Simulation summary

| Crystal | Symmetry | System | Functional | Remark | Result |
|---|---|---|---|---|---|
| La8Ge5Bi | I-4, #82 | - | r2SCAN | - | enthalpy of formation -0.99 eV per atom |
| Mg2CdSc6Hg3 | Cmmm, #65 | in the Mg2CdSc6Zn3 lattice | PET-OMat-S (machine-learned potential) | - | lowest zone-center optical phonon frequency (negative if imaginary) 53.37 1/cm |
| (100)-oriented Ba2CdSb2 surface | Cmc2_1, #36 | 9.7 Å thick film | LDA | - | VBM depth below vacuum 3.73 eV |
| Ag5ZnGa4 | C2/m, #12 | - | r2SCAN | - | hyperbolic spectral bandwidth Δ(ħω) 0.00 eV; average imaginary part of the interband relative permittivity (800–2500 nm) 51 |
| (100)-oriented MgTiN2 surface | I4_1/amd, #141 | terminated by MgTiN2 over MgTiN2, from the bulk band edges | r2SCAN | - | surface EA 3.97 eV |
| C4H3Cl4O4Rb | P-1, #2 | - | HSE06 | - | calculated band-gap energy 5.71 eV |
| EuFe2P2 | I4/mmm, #139 | - | r2SCAN | - | Eu 5d PDOS per atom integrated over occupied states 1.8; Eu 4f PDOS per atom integrated over occupied states 6.8; EF-referenced center of mass of the occupied Eu 4f partial DOS -0.32 eV; Fe 3d PDOS per atom integrated over occupied states 6.8; EF-referenced center of mass of the occupied Fe 3d partial DOS -2.63 eV; P 3p PDOS per atom integrated over occupied states 3.8 |
| magnesium aluminate spinel | Fd-3m, #227 | substitutional Li impurity at the Mg site (Li_Mg) | HSE06 | further charges may be stable | full width at half maximum of the emission band at 300 K for electron capture at charge 0 0.85 eV |
| (10-10)-oriented V2Be3Zn surface | P6_3/mmc, #194 | - | PBEsol | - | specific surface energy 2.80 J/m2 |
| P2_1/c Ba2Bi2O5(10-1)/P4mm PbTiO3(100) heterostructure | - | - | r2SCAN+rVV10 with HSE06 band edges | - | valence band lineup (film measured from the substrate) -0.26 eV; conduction band lineup (film measured from the substrate) -0.39 eV |
| Cs2CrTiS4 | Fddd, #70 | - | r2SCAN+rVV10 | - | effective valence band density of states (300 K) 6.2e+20 per cm³; VB1–VB2 splitting in the spin channel of the VBM 0.00 eV; separation of the valence-band edges of the two spin channels 1.68 eV |
| MgPd2Pt5 | I4/mmm | - | r2SCAN | - | Vzz(Mg) -0.19 ×10²¹ V/m²; asymmetry parameter of the electric field gradient at Mg 0.00; magnitude of CQ(Mg) 0.926 MHz; frequency of the uppermost Mg NQR line 0.278 MHz; asymmetry parameter of the electric field gradient at Pd 0.00 |
| BaMn2FeH8 | P-3, #147 | - | r2SCAN | - | VB1–VB2 splitting in the spin channel of the VBM 0.03 eV |
| Pca2_1 ZrO2(100) deposited on P-3m1 Ge2Sb2Te5(0001) | - | - | r2SCAN+rVV10 | - | work of separation per unit area 0.30 J/m2; shortest nearest-neighbour distance across the interface 3.08 Å; interfacial dipole shift 0.32 eV |
| Ag2CdSiSe4 | I-42m, #121 | - | r2SCAN | without LO-TO splitting | top zone-centre optical mode 407 1/cm |
| Y2HfO5 | Pnma, #62 | - | r2SCAN | - | electron DOS mass mde 0.56 m₀; conduction band effective density of states Nc at 300 K 1e+19 per cm³; E_CB2 − E_CB1 0.42 eV; valence-band hole effective mass 3.7 m₀; valence band DOS mass 8.6 m₀; effective valence band density of states (300 K) 6.4e+20 per cm³ |